DFT results

We ran r²SCAN+rVV10 on C26H26Cu2N8O8 [P-1] and found that its energy above hull (E_hull) is 218 meV per atom, its cohesive energy (E_coh) is 4.97 eV atom⁻¹ and its density is 1.70 g/cm3.